Simulation summary

Compound  Symmetry  Case  Theory  Remark  Result
V5Pd  Cmmm  -  PBEsol  -  bulk modulus B 207 GPa
Co<sub>2</sub>Ta<sub>9</sub>S<sub>6</sub>  #189  -  r2SCAN  -  ratio of absorption cross-section to particle volume for a small sphere suspended in water at wavelengths of 400 to 700 nm 12 μm²/μm³; ratio of absorption cross-section to particle volume for a small sphere suspended in water at wavelengths of 700 to 1350 nm 4.0 μm²/μm³
HgPdIr2O6  Cmmm  -  r2SCAN  -  bare intraband plasma frequency ħω_p 2.23 eV; smallest eigenvalue of the unscreened plasma frequency tensor 1.67 eV; lowest plasmon energy 1.53 eV; width of the transparent region above the plasmon frequency 0.00 eV; percentage of solar radiation absorbed by an opaque slab 63 %; visible transmittance T<sub>vis</sub> at a film thickness of 10 nm 39 %
Sc<sub>2</sub>Ir<sub>3</sub>Ga<sub>9</sub>  #63  -  r2SCAN  -  Ir–Ga nearest-neighbor distance 2.51 angstrom; Sc–Ga nearest-neighbor distance 2.92 angstrom
PdGaO<sub>2</sub>  #194  H<sub>i</sub><sup>0</sup>, supercell size: 32 atoms, reference: pure elements  LAK  doubtful: it includes the strain energy of another functional's geometry  defect formation energy 0.18 eV
C<sub>13</sub>H<sub>12</sub>F<sub>2</sub>N<sub>2</sub>O<sub>4</sub>  #7  -  r²SCAN+rVV10  -  formation energy per atom -0.45 eV per atom
Li<sub>2</sub>LaAlTe<sub>4</sub>  #10  -  PET-MAD-S 1.6 (machine-learned potential)  -  bulk modulus B 35 GPa
P-421m AgYTe2(001) on Fm-3m RbBr(100)  -  -  r²SCAN+rVV10 with HSE06 band edges  -  VBM of the film relative to the substrate 2.56 eV; CBM of the film relative to the substrate -1.37 eV